Computed values

| crystal | symmetry | case | functional | remark | result |
|---|---|---|---|---|---|
| Ge3MoSe6 | P3m1 | - | r2SCAN+rVV10 | - | mass density 5.62 g/cm3; E_compound − E_competing phases 114 meV per atom; cohesive energy 3.74 eV per atom; electronic DOS g(EF) 0.11 per eV per atom |
| Y₄PSe₃ | #139 | - | DFT (r2SCAN) | - | λ at the reflectance dip 510 nm; reflectivity at the dip 8 % |
| V₈Os | #139 | - | DFT (r2SCAN) | - | reflectance (λ = 450 nm) 53 %; reflectance (λ = 550 nm) 57 %; reflectance (λ = 633 nm) 56 %; reflectance (λ = 650 nm) 56 % |
| Zr₂N₂O (100) surface | #139 | 10.0 Å film | HISS | doubtful: it includes the strain energy of another functional's geometry | γ_surf 1.2 J m⁻² |